DFT results

YNi2Ga3 [Cmcm] by r²SCAN -> D(EF) 0.45 per eV per atom
La3Ir4Ga7 [C2/m] by r²SCAN -> D(EF) 0.47 per eV per atom
FeNi3Pd6 [P21/m] by r²SCAN -> D(EF) 0.72 per eV per atom
Y2CuGe6 [Amm2] by r²SCAN -> D(EF) 0.22 per eV per atom
Y5Ni2Bi [I4/mcm] by r²SCAN -> D(EF) 0.85 per eV per atom
AuZn4 [I4/m] by r²SCAN -> D(EF) 0.23 per eV per atom
La4SbP2O [Cmcm] by r²SCAN+rVV10 -> D(EF) 0.42 per eV per atom
gadolinium sesquicarbide (Gd2C3) [I-43d] by r²SCAN -> D(EF) 0.13 per eV per atom
In3Ga3Sn [R-3] by r²SCAN -> D(EF) 0.36 per eV per atom
La12MgFe6 [Im-3] by r²SCAN -> D(EF) 0.95 per eV per atom
BaIrAgGe [P4/nmm] by r²SCAN -> D(EF) 0.42 per eV per atom
LaIr2Ge2 [I4/mmm] by r²SCAN -> D(EF) 0.31 per eV per atom